First-principles data

Ag3NbTe4 (space group P-43m), gap: own, wavelength: 365, period: 100, width: 30, height: 150 / r2SCAN+rVV10, with independent particles / 365 nm refractive index (RI) of the film 2.93 / k_film(365 nm) 1.38
Zr6Re2Os (space group Cmcm), gap: HSE06, wavelength: 365, period: 100, width: 30, height: 170 / r2SCAN, with independent particles / 365 nm refractive index (RI) of the film 3.28 / k_film(365 nm) 3.34